Simulation summary

| Formula | Symmetry | Theory | Remark | Ratio of the best direction's lattice thermal conductivity to the worst's at 300 K by the Boltzmann equation in r2SCAN+U | Lattice thermal conductivity in its worst direction at 300 K by the Boltzmann equation in r2SCAN+U [W/(m K)] | Mean lattice thermal conductivity at 300 K by the Boltzmann equation in r2SCAN+U [W/(m K)] | Mean lattice thermal conductivity in r2SCAN+U at 300 K in grains of 50 nm [W/(m K)] |
|---|---|---|---|---|---|---|---|
| VLiOF₃ | P2₁, No. 4 | Boltzmann equation in r2SCAN+U | without scattering by spins | 2.12 | 1.79 | 3.07 | 2.3 |